DFT results

| Crystal | Case | Functional | FWHM at 300 K of the luminescence from electron capture by a centre of charge +2 [eV] |
|---|---|---|---|
| alpha-As2Se3 | Ru in an interstitial position | HSE06 | 0.24 |